First-principles data

## quartz (silica) in P3221, aluminum atom occupying a silicon lattice site next to a magnesium atom occupying a silicon lattice site
HSE06 results
remark: the host may rearrange around Al_Si–Mg_Si(+1)
net spin magnetic moment ms at defect charge +1: 2 μ_B

## IGZO in P2/m, silicon atom occupying a gallium lattice site next to a silicon atom occupying a gallium lattice site, atomically ordered alloy
HSE06 results
net spin magnetic moment ms at defect charge +2: 0 μ_B

## 4H-SiC in P63mc, Cl on C's site next to interstitial C
HSE06 results
remark: Cl_C–C_i(+1) has rearranged away from the named sites
net spin magnetic moment ms at defect charge +1: 0 μ_B

## rhombohedral LaAlO3 in R-3c, N on O's site next to a vacancy of La
HSE06 results
net spin magnetic moment ms at defect charge +3: 1 μ_B
net spin magnetic moment ms at defect charge +2: 0 μ_B
net spin magnetic moment ms at defect charge +1: 1 μ_B
net spin magnetic moment ms at defect charge -3: 1 μ_B
net spin magnetic moment ms at defect charge -4: 0 μ_B

## HZO in Pc, scandium atom occupying a hafnium lattice site next to a strontium atom occupying a hafnium lattice site, atomically ordered alloy
HSE06 results
remark: the host may rearrange around Sc_Hf–Sr_Hf(+1); another spin is within 0.1 eV
net spin magnetic moment ms at defect charge +1: 0 μ_B

## CuAu-type InGaAs2, beryllium atom occupying a gallium lattice site next to a vacant arsenic site, atomically ordered alloy
HSE06 results
net spin magnetic moment ms at defect charge +2: 0 μ_B
net spin magnetic moment ms at defect charge 0: 0 μ_B